Calculated properties

Crystal & Space group & Theory & Result \\
\hline
Cr(PO4)F & C2/c & r2SCAN+U & shear modulus G 38.3 GPa; tensile modulus 99.7 GPa; Poisson coefficient 0.30; calculated density 3.37 g/cm3; bulk modulus 81.7 GPa; universal elastic anisotropy index 3.0 \\
Ca2Ti3O8 & C2/m & r2SCAN+rVV10 & shear modulus G 59 GPa; tensile modulus 155 GPa \\
MgTiPt2Bi2 & I-42d & r2SCAN meta-GGA & shear modulus G 41.6 GPa; tensile modulus 111 GPa; Poisson coefficient 0.33; calculated density 11.2 g/cm3; bulk modulus 109 GPa; universal elastic anisotropy index 0.05 \\
Ni6InBi & P4/mmm & r2SCAN meta-GGA & shear modulus G 71.4 GPa; tensile modulus 188 GPa; Poisson coefficient 0.31; calculated density 10.7 g/cm3; bulk modulus 168 GPa; universal elastic anisotropy index 0.38 \\